* B2 IrAl in Pm-3m, #221: PBEsol+SOC phonon energy ħω below which 50% of the resistivity ρ(77 K) arises 14 meV
* amorphous Zr35Ta30Hf18La17 oxide: r²SCAN with HSE06's shift (remark: a learned potential made the glass) theoretical Tauc gap energy E_T 4.958 eV, real part of the refractive index at 633 nm 2.129
* tetragonal Y3Ir2Zn in P4/mmm, #123: DFT (r2SCAN) Y 4d electron count per atom (filled states) 2.2, Y 4d-band center vs. E_F (occupied states) -2.53 eV, Ir 5d electron count per atom (filled states) 8.1, Ir 5d-band center vs. E_F (occupied states) -2.57 eV, Zn 3d electron count per atom (filled states) 9.9, Zn 3d-band center vs. E_F (occupied states) -7.29 eV
* HfTiSn2C4 in P3m1: PBEsol+DMFT highest long-lived on-site d-electron moment in the paramagnetic (PM) phase 0.000 Bohr magnetons, maximum instantaneous local moment of a d shell 1.447 Bohr magnetons
* monoclinic Ca2LaPtO6 in P2_1/c, #14: DFT (r2SCAN) logarithmic volume derivative of the magnetic moment 0.09
* wittichenite-type Cu3SbS3: DFT (r2SCAN) highest LO frequency of the IR-active modes 349 1/cm
* hexagonal Mn2Co5Ir9 in P-6m2, #187: DFT (r2SCAN) volume per atom 13.2 Å3/atom
* monoclinic Tl2UO2(TeO3)2 in P2_1/c, #14: r²SCAN+rVV10 U 5f electron count per atom (filled states) 2.5, DOS-weighted average of E − E_VBM over occupied U 5f states -2.25 eV, Te 5s electron count per atom (filled states) 1.3, DOS-weighted average of E − E_VBM over occupied Te 5s states -8.27 eV, Te 5p electron count per atom (filled states) 1.9, DOS-weighted average of E − E_VBM over occupied Te 5p states -4.22 eV
* monoclinic InGaZnO4 in P2/m, #10, vacancy on the In sublattice (V_In), ordered arrangement of the alloy atoms: PBE0 (remark: the host may rearrange around v_In(0)) metastable acceptor ionization energy (0/-1) 1.86 eV
* Sc5Si3/Si (001), with interfacial Ag: r²SCAN with HSE06 band edges (remark: this method failed its lab check) Schottky barrier to the conduction band 0.21 eV, Schottky barrier to the valence band 0.91 eV
* orthorhombic Nb3PdC in Cmcm, #63: DFT (r2SCAN) bare Drude plasma energy 3.27 eV, lowest unscreened intraband plasma energy over electric-field directions 2.85 eV, energy of the lowest-lying plasmon 16.34 eV, solar energy absorption of an opaque layer 40 %, VLT (10 nm film) 18 %, hyperbolic window width 0.00 eV
* hexagonal La3TiP5 in P6_3/mcm, #193: PBEsol+DMFT at 600 K with a fixed double counting, paramagnetic PM-state E_gap (DMFT) 0.0 eV, m*/m_DFT from DMFT 1.00, coefficient of the T-linear electronic heat capacity per formula unit in DMFT 6.4 mJ/(mol K²), largest DMFT instantaneous on-site magnetic moment (z component) 1.55 Bohr magnetons, max. long-lived local moment m_z (DMFT, PM phase) 0.00 Bohr magnetons
* Mn2CrSe3S in Cm: DFT (r2SCAN) volume per atom 19.8 Å3/atom
* orthorhombic Sr2MgPt in Cmcm, #63: DFT (r2SCAN) Sr 4d partial density of states at the Fermi level per eV per Sr atom 0.76, Pt 5d partial density of states at the Fermi level per eV per Pt atom 0.13
* AlB2-type UB2: DFT-PBEsol compression modulus 225 GPa [experiment: bulk modulus 216 GPa]
* triclinic Sr2B2S5 in P1, #1: r²SCAN+rVV10 elastic modulus c24 -1.5 GPa, elastic modulus c25 -1.9 GPa, elastic modulus c26 -6.6 GPa, elastic modulus c34 2.1 GPa, elastic modulus c35 -19.0 GPa, elastic modulus c36 -8.3 GPa
* tetragonal Ti2TaZn in P4/mmm, #123: DFT (r2SCAN) N(E_F) including spin-orbit coupling 0.68 per eV per atom, cohesion energy calculated with SO coupling 4.64 eV/atom
* FePtGaO6 in P-31c: r²SCAN+U magnitude of m_s(Fe) with SOC 3.99 Bohr magnetons, magnitude of m_s(Pt) with SOC 0.29 Bohr magnetons
* FeNi in Pmma: DFT (r2SCAN) mean ε2 over 800–2500 nm (interband only, no Drude term) 17
* Ag2ZrTeO6 in R-3: r²SCAN+SOC r2SCAN+SOC band gap 2.24 eV
* chalcopyrite CdGeP2, vacancy on the Ge sublattice (V_Ge), at the allowed chemical potentials that minimize its formation energy: r²SCAN with HSE06 band edges (remark: further charges may be stable) energy of formation for net charge +3 with the electron chemical potential at the VBM 1.86 eV, energy of formation for net charge +2 with the electron chemical potential at the VBM 1.08 eV, energy of formation for net charge +1 with the electron chemical potential at the VBM 1.44 eV, energy of formation for net charge 0 with the electron chemical potential at the VBM 1.69 eV, energy of formation for net charge -1 with the electron chemical potential at the VBM 3.13 eV, energy of formation for net charge -2 with the electron chemical potential at the VBM 4.65 eV
* AgAsS2 in P21/c: r²SCAN+rVV10 energy above the convex hull 82 meV per atom, crystal binding energy relative to isolated atoms 3.19 eV/atom, calculated density 4.39 g cm⁻³ [experiment: AgAsS2 (smithite, C2/c): density 4.93 g/cm³ (calculated from X-ray cell)]
* Sr2Bi2O5 in P21/m, at 300 K: DFT (r2SCAN) median phonon MFP for thermal transport 45 nm, v_median of heat-carrying phonons 1.8 km s⁻¹, median τ of heat-carrying phonons 23 ps
* CaCu5 in R32: DFT (r2SCAN) Cu–Cu nearest-neighbor distance 2.44 Å, Ca–Cu nearest-neighbor distance 2.74 Å